Simulation summary

1. Ni2ZnSb [Fm-3m, no. 225], (110) facet: r2SCAN adsorption energy of intact NH3 (r²SCAN) -0.71 eV